D022 titanium trialuminide (I4/mmm, #139) by PET-OMAD-S (machine-learned potential) => unit cell volume (8 atoms) 124.8 Å³
Mn₅SSe₃Te (R3m, #160) by SevenNet-l3i5 (machine-learned potential) (remark: not the ground state) => unit-cell volume (hexagonal axes) 791.4 Å³, number of formula units Z 3
zirconium titanate (R3̄m, #166) by LDA => cell volume V (hexagonal axes, 18 atoms) 175.8 Å³, volume per atom 9.764 Å³
MgHgS₂ (P4̄m2, #115) by RPBE => unit-cell volume 103.4 Å³, number of formula units Z 1, volume per atom 25.84 Å³